VOs [No. 221] / r2SCAN meta-GGA / interband ε2 at 0.5 eV: 28 / interband ε2 at 0.75 eV: 8.5 / interband ε2 at 1 eV: 9.5 / interband ε2 at 1.25 eV: 16 / interband ε2 at 1.5 eV: 25 / interband ε2 at 2 eV: 25